Simulation summary

r²SCAN predicts that Cu₂Sr₄BaN₄ (space group P4/ncc, no. 130) has a ΔEf of -0.61 eV per atom.
HSE06 with spin–orbit coupling gives BaP₈ (space group P1̄, no. 2) an undoped Seebeck coefficient at 900 K of -81 μV K⁻¹.
r²SCAN gives CoFe₃B₄ (space group Pm, no. 6) an elastic shear modulus of 159 GPa and an E of 391 GPa.
HSE06 with spin–orbit coupling predicts that holes in SrZn(CN2)2 (space group Cmcm) has a highest power factor normalised by the relaxation time at room temperature of 8.2 ×10¹⁰ W/(m K² s), a highest power factor normalised by the relaxation time at 600 K of 22 ×10¹⁰ W/(m K² s) and a highest power factor normalised by the relaxation time at 900 K of 34 ×10¹⁰ W/(m K² s).
r²SCAN gives Na2LiAgCl4 (space group Imma) an E_hull of 19 meV/atom, a cohesive energy (E_coh) of 3.18 eV per atom and a ρ of 3.03 g/cc.
r2SCAN+rVV10 shifted to the HSE06 gap gives V₂Ba₃Se₃S₄ (space group P6₃, no. 173) a n⊥c (λ = 589 nm) of 2.85 and a c-axis refractive index at 589 nm of 1.35.
r2SCAN+rVV10 gives C₁₃H₁₃NO₆ (space group P1̄, no. 2) a DOS effective mass md* of the conduction band of 9.1 m_0, a conduction band effective density of states Nc at room temperature of 6.9e+20 cm^-3, an energy separation to the next conduction band of 0.08 eV, an effective mass of holes of 3.9 m_0, a hole DOS effective mass of 3.9 m_0 and an effective density of states in the valence band at room temperature of 1.9e+20 cm^-3.
GGA-PBEsol gives ordered In₀.₈Al₀.₂As₀.₆Sb₀.₄ (space group R3m, no. 160) ((0001) in-plane biaxial strain of +1.5%, no out-of-plane cell relaxation) a lowest zone-center optical phonon frequency (negative if imaginary) of 27.48 cm-1.
r²SCAN gives TaCsB₂O₆ (space group Pmn2₁, no. 31) a magnetization M of 0.00 μB per atom.
r²SCAN gives ThAgPO (space group P4/nmm) a u_rms,∥c(Th, 298 K) of 0.076 Å, a Th RMS displacement ⊥ c at 298 K of 0.064 Å, a u_rms,∥c(Ag, 298 K) of 0.115 Å, an Ag RMS displacement ⊥ c at 298 K of 0.099 Å, a u_rms,∥c(P, 298 K) of 0.080 Å and a P RMS displacement ⊥ c at 298 K of 0.079 Å.
r2SCAN fit to orders predicts that OsScPb₂O₆ (space group C2/m, no. 12) (transition: Néel) has a mean-field Néel temperature T_N from energy mapping of 197 K, a θCW (fit to energies of magnetic configurations) of -515 K, a spin-wave bandwidth (total-energy mapping method) of 61 meV and a spin-wave velocity vsw from exchange constants fitted to different magnetic orders of 37.3 km/s.
r²SCAN predicts that AuLaS₂ (space group Pbcm, no. 57) has a DOS effective mass md* of the conduction band of 1.8 m_0, a conduction band effective density of states Nc at room temperature of 6.1e+19 cm^-3, an energy separation to the next conduction band of 0.00 eV, an effective mass of holes of 1.0 m_0, a hole DOS effective mass of 1.3 m_0 and an effective density of states in the valence band at room temperature of 3.8e+19 cm^-3.
HSE predicts that a nickel dopant on an aluminum site in amorphous Al₅₀N₅₀ (at.%) (averaged over sites) (remark: this method missed its lab check in oxides; a learned potential made the glass) has a vertical charge transition level above the VBM, charge 0 to -1 of 1.88 eV, an energy separation from the vertical 0 → -1 level up to the conduction band edge of 1.64 eV, a vertical charge transition level above the VBM, charge -2 to -1 of 2.08 eV and an energy separation from the vertical -2 → -1 level up to the conduction band edge of 1.44 eV.
HSE predicts that AgAlCl5 (space group C2/c) has a theoretical minimum vertical gap between the valence and conduction bands of 1.46 eV.
GGA-PBEsol predicts that ordered Ta₀.₅Nb₀.₅AsP (space group Pm, no. 6) has a Voigt–Reuss–Hill shear modulus of 108.5 GPa, a Young's modulus E in the Hill approximation of 264.3 GPa, a Poisson's ratio (Voigt–Reuss–Hill average) of 0.217, a longitudinal acoustic velocity (polycrystalline average) of 6.097 km/s, a shear sound speed (polycrystalline) of 3.664 km/s and a Debye characteristic temperature from elastic data of 472.7 K.
r²SCAN gives Ca2RuO4 (space group I4/mmm) a volume scaling exponent of the magnetic moment of 0.07 and a bulk modulus of 161 GPa.
r2SCAN with HSE06 band edges predicts that a lithium dopant on a strontium site in Ga₂SrO₄ (space group P2₁/c, no. 14) (Wyckoff 4e, x = 0.22, y = 0.61, z = 0.23) (remark: further charges may be stable) has a ZPL energy for electron capture by the 0 charge state of 2.94 eV, a lattice relaxation energy for electron capture by the 0 charge state of 1.41 eV, an average phonon energy for electron capture in charge state 0 of 52 meV, a lower limit of the Huang-Rhys parameter for electron capture at q = 0 of 27.0, a classical energy barrier to non-radiative electron capture by the defect in charge state 0 of 0.42 eV and a PL peak position for radiative electron capture by the 0 charge state of 1.53 eV.
r²SCAN predicts that a titanium dopant on a germanium site in Mg₂GeO₄ (space group I4₁/amd, no. 141) (sublattice concentration 1/4) has a theoretical largest energy gap near the Fermi level of 4.350 eV and a theoretical occupied-unoccupied gap of 4.350 eV. Measurements on Mg2GeO4 (spinel, Fd-3m) find an optical gap of 5.1 eV (film, spectroscopic ellipsometry).
HSE predicts that La on Al's site next to a vacancy of Al in α-Al2O3 (space group R-3c) (remark: La_Al–v_Al can rearrange into a lower defect; v_Al can rearrange into a lower defect) has an E_bind (La_Al× + Vac_Al′ -> (La_Al–Vac_Al)′, positive = bound) of 2.00 eV.
r²SCAN predicts that CoBaLiH₆ (space group P312, no. 149) has a DOS effective mass md* of the conduction band of 5.1 m_0, a conduction band effective density of states Nc at room temperature of 2.9e+20 cm^-3, an energy separation to the next conduction band of 1.89 eV, an effective mass of holes of 14 m_0, a hole DOS effective mass of 24 m_0 and an effective density of states in the valence band at room temperature of 2.9e+21 cm^-3.
r²SCAN gives AgMg2InS4 (space group Cm) a NLO coefficient d_powder of 6.46 pm/V, a max. d_SHG (all polarizations parallel) of 11.0 pm/V and a Miller's rule coefficient Δ of 0.104 pm/V.
r2SCAN+rVV10 gives InKFr₂Br₆ (space group Fm3̄m, no. 225) an electric field gradient (EFG) Vzz at francium nuclei of 0.00 ×10²¹ V/m², an electric field gradient (EFG) Vzz at potassium nuclei of 0.00 ×10²¹ V/m², an electric field gradient (EFG) Vzz at indium nuclei of 0.00 ×10²¹ V/m², an electric field gradient (EFG) Vzz at bromine nuclei of 23.3 ×10²¹ V/m², an EFG asymmetry parameter η at the Br site of 0.00 and an absolute value of eQV_zz/h at the bromine nucleus of 174 MHz.
r²SCAN gives RhRaLiF₆ (space group P312, no. 149) an electric field gradient (EFG) Vzz at rhodium nuclei of 0.37 ×10²¹ V/m², an EFG asymmetry parameter η at the Rh site of 0.00, an electric field gradient (EFG) Vzz at fluorine nuclei of 13.5 ×10²¹ V/m² and an EFG asymmetry parameter η at the F site of 0.14.
r²SCAN predicts that RhZnAl2 (space group I-4m2) has an optical absorption per unit volume of a small spherical particle in water between 400 and 700 nm of 15 μm²/μm³ and an optical absorption per unit volume of a small spherical particle in water between 700 and 1350 nm of 7.3 μm²/μm³.